Calculated properties

r2SCAN meta-GGA predicts that rhombohedral TaV2C2 in R-3m has a conventional cell volume (hexagonal axes) of 166.0 Å³ and a number of atoms in the cell of 15.
r2SCAN meta-GGA gives Ga4NPAs2 in I-4 a volume of the conventional unit cell of 298.7 Å³ and a number of formula units Z of 2.
SevenNet-0 (machine-learned potential) predicts that ordered Hf0.5Zr0.5O2 in P2_1/c has a unit-cell volume (12 atoms) of 156.3 Å³.
revPBE+D3 gives franklinite (ZnFe2O4) a unit cell volume (56 atoms) of 607.0 Å³.
SCAN+rVV10 gives orthorhombic MgTiRuIr in Imm2 a unit cell volume of 113.5 Å³, a number of formula units Z of 2 and a volume per atom of 14.19 Å³.
r2SCAN+rVV10 predicts that TlYbSe2 in R-3m has a unit-cell volume (hexagonal axes) of 331.4 Å³ and a number of atoms in the cell of 12.
r2SCAN meta-GGA predicts that Mn2Pd9Ag in P4/mmm has a volume of the conventional unit cell of 180.6 Å³ and a number of atoms in the cell of 12.
r2SCAN meta-GGA gives hexagonal CsBeAs in P6_3/mmc a unit cell volume of 158.6 Å³, a number of formula units Z of 2 and a volume per atom of 26.43 Å³.
r2SCAN meta-GGA predicts that monoclinic La2IrZn2 in C2/m has a unit cell volume (20 atoms) of 475.8 Å³ and a volume per atom of 23.79 Å³.
DFT (PBE) predicts that monoclinic ordered Hf0.5Zr0.25Ti0.25N in Cm has a volume of the unit cell of 181.9 Å³ and a number of atoms in the cell of 16.
DFT (PBEsol) gives trigonal CuScSe2 in P3m1 a unit cell volume (4 atoms) of 81.34 Å³.
MACE-MPA-0 (machine-learned potential) predicts that monoclinic ordered Sn0.5Si0.5O2 in P2_1 has a cell volume V of 188.8 Å³ and a number of atoms in the cell of 12.
BEEF-vdW gives RuPt3Cu2Al2 in Fmmm a unit cell volume of 449.5 Å³ and a number of atoms in the cell of 32.
DFT (PBEsol) gives monoclinic HfTi2Fe3Ir2RhGa3 in Cm a cell volume V of 321.4 Å³ and a number of atoms in the cell of 24.
r2SCAN meta-GGA gives tetragonal SrPd2Cd2 in I4/mmm a unit cell volume of 234.6 Å³ and a number of atoms in the cell of 10.
HSE06 hybrid DFT gives tetragonal Ba4ZnO5 in I4 a volume of the unit cell (20 atoms) of 383.8 Å³.
r2SCAN meta-GGA predicts that trigonal NaLiMgSe2 in P3m1 has a cell volume V (5 atoms) of 110.9 Å³ and a volume per atom of 22.18 Å³.
r2SCAN+rVV10 gives tetragonal Nb6PbTe in P4/nmm a unit cell volume (Z = 2) of 334.9 Å³ and a volume per atom of 20.93 Å³.
r2SCAN+U predicts that monoclinic SrMnO2 in P2_1/c has a unit cell volume of 248.8 Å³, a number of formula units Z of 4 and a volume per atom of 15.55 Å³.
GFN1-xTB (tight binding) gives SnSi2 in C2/m a unit-cell volume (Z = 8) of 567.8 Å³.
r2SCAN+rVV10 gives HgBeO2 in P21 a cell volume V of 391.7 Å³ and a number of formula units Z of 8.
HSE06 hybrid DFT predicts that WCu2 in P6/mmm has a volume of the conventional unit cell (Z = 1) of 39.05 Å³.
PET-OMat-S (machine-learned potential) predicts that In3GaSb4 in I212121 has a unit cell volume (32 atoms) of 1114 Å³.
r2SCAN meta-GGA gives tetragonal NaRh2Si2 in I4/mmm a unit-cell volume (Z = 2) of 161.1 Å³.
r2SCAN meta-GGA predicts that monoclinic HfTa2VC2 in Pm has a unit cell volume (Z = 1) of 81.97 Å³ and a volume per atom of 13.66 Å³.
PET-OMAD-S (machine-learned potential) predicts that Ca2SnSiAs4 in I-4 has a volume of the unit cell of 416.6 Å³ and a number of formula units Z of 2.
DFT (PBEsol) predicts that orthorhombic TaNi2Au in Fmmm has a cell volume V (16 atoms) of 216.8 Å³.
DFT-LDA gives cubic InBi in Fm-3m a unit cell volume (8 atoms) of 232.6 Å³.
r2SCAN meta-GGA predicts that CaNi2Si2 in I4/mmm has a volume of the unit cell of 151.4 Å³ and a number of atoms in the cell of 10.
r2SCAN+rVV10 predicts that monoclinic ZrTi2S2Se4 in C2/m has a conventional cell volume of 403.4 Å³, a number of formula units Z of 2 and a volume per atom of 22.41 Å³.
DFT (PBEsol) gives tetragonal RuNiCuAl2 in I4mm a cell volume V of 123.2 Å³ and a number of atoms in the cell of 10.
DFT (PBEsol) predicts that tetragonal Co8Sn in I4/mmm has a cell volume of 203.5 Å³ and a number of formula units Z of 2.